DFT results

Formula; Symmetry; Case; Functional; Remark; Result
Fr2TlYbF6; Fm-3m; -; r²SCAN; -; site moments (Yb) 0.96 μB
K₂NpTe₃; No. 12; -; r2SCAN+rVV10; -; "cohesive energy 3.65 eV/atom; density 5.18 g/cm³; formation energy with spin-orbit coupling -1.261 eV/atom"
CdHgZn3O5; R3m; -; MACE-MPA-0 (machine-learned potential); -; volume 14.3 Å³/atom
BaGe₆N₈; No. 44; holes; HSE06 with spin–orbit coupling; -; "Seebeck coefficient at 900 K (doping 1e+18 per cm³) 788 μV/K; Seebeck coefficient at 900 K (doping 1e+19 per cm³) 590 μV/K; Seebeck coefficient at 900 K (doping 1e+20 per cm³) 392 μV/K; Seebeck coefficient at 900 K (doping 1e+21 per cm³) 196 μV/K"
KYS₂; No. 166; -; r2SCAN+rVV10 and r2SCAN; -; mean longitudinal polar phonon 38 meV
Pb₅MgSe₃Te₃; No. 156; -; r2SCAN0; -; computed band gap 1.58 eV
Co3Si4; Pnma; -; r²SCAN; -; "absorption of a small sphere in water (400 to 700 nm) 11 μm²/μm³; absorption of a small sphere in water (700 to 1350 nm) 3.5 μm²/μm³"
Sr₅Ca₅Sb₆; No. 38; -; r2SCAN+rVV10; -; bulk modulus 38 GPa
BeZnSn₂As₄; No. 121; at 600 K; r²SCAN; -; "lattice thermal conductivity (a) 9.6 W/(m K); lattice thermal conductivity (b) 9.6 W/(m K); lattice thermal conductivity (c) 7.6 W/(m K)"
LaNbB4; P6/mmm; -; r²SCAN; -; "quadrupole coupling size (Nb) 16.0 MHz; highest NQR line (Nb) 2.66 MHz; field gradient Vzz (B) 0.24 ×10²¹ V/m²; field gradient's asymmetry (B) 0.00; quadrupole coupling size (B) 0.238 MHz; highest NQR line (B) 0.119 MHz"
La₃Au₂; No. 139; -; r²SCAN; -; resistivity times mean free path along worst axis 67.0 ×10⁻¹⁶ Ω m²
HfCo₄Ge₂; No. 136; -; r²SCAN; -; formation energy -0.25 eV/atom
SrAu₂Ga₂; No. 129; -; r²SCAN; -; "electron phonon coupling lambda 0.66; three lowest branches share of lambda 39 %; superconducting temperature 1.5 K; superconducting temperature anisotropic 1.5 K; superconducting temperature by McMillan's formula 1.7 K; superconducting temperature by Allen and Dynes formula 1.8 K"
K₃Tl₃SnO₈; No. 166; -; r²SCAN; -; "energy above hull 1 meV/atom; cohesive energy 3.64 eV/atom; density 6.62 g/cm³; formation energy with spin-orbit coupling -1.303 eV/atom"
CaTiIr₂Ge; No. 119; neutral vacancy on the iridium sublattice (VIr), 25-atom cell; r²SCAN; -; density of states within about 0.4 eV of the Fermi level 0.672 states/eV per atom
Mn₃B₄; No. 71; -; r²SCAN; without LO-TO splitting; highest zone-center phonon 884 cm-1